Computed values

## Ba2LaTaO6 in R-3
MS1 results
unit-cell volume (hexagonal axes): 487.5 Å³
number of formula units Z: 3

## Ca2PdPtGe4 in Amm2
r²SCAN results
unit cell volume: 308.6 Å³
number of formula units Z: 2

## CaOCl in C2/m
rVV10 results
unit cell volume (12 atoms): 234.4 Å³
volume per atom: 19.53 Å³

## SnTeO4 in P2_1/c
r2SCAN+rVV10 results
volume of the unit cell: 316.8 Å³
number of atoms in the cell: 24

## BaIr2O5 in C2/m
r²SCAN results
volume of the conventional unit cell: 449.6 Å³
number of atoms in the cell: 32
volume per atom: 14.05 Å³

## Mg2BN2Br in C2/c
r²SCAN results
unit cell volume (24 atoms): 370.6 Å³

## Ga4SeS3 in R3m
r²SCAN results
volume of the unit cell (hexagonal axes): 1121 Å³
number of formula units Z: 6
volume per atom: 23.35 Å³

## Cd2Ir2Al3Sn in Cm
GGA-PBEsol results
volume of the conventional unit cell (16 atoms): 286.8 Å³